DFT results

Task: estimate the r²SCAN result for WMoO6 [P21/c] (remark: has imaginary modes).
Answer: wavenumber of the most imaginary phonon mode -353 cm⁻¹ and phonon cutoff frequency 1030 cm⁻¹

Q: What does r²SCAN+rVV10 give for cubic CsSrCl3 (remark: has imaginary modes)?
A: The wavenumber of the most imaginary phonon mode is -50 cm⁻¹, the phonon cutoff frequency is 290 cm⁻¹ and the maximum longitudinal phonon frequency at the Gamma point is 290 cm⁻¹.

Task: estimate the r²SCAN+U result for La2MgMoO6 [P-1] (remark: has imaginary modes).
Answer: wavenumber of the most imaginary phonon mode -72 cm⁻¹ and phonon cutoff frequency 721 cm⁻¹

Q: What does r²SCAN give for Ti [Fmmm] (remark: has imaginary modes)?
A: The wavenumber of the most imaginary phonon mode is -98 cm⁻¹ and the phonon cutoff frequency is 267 cm⁻¹.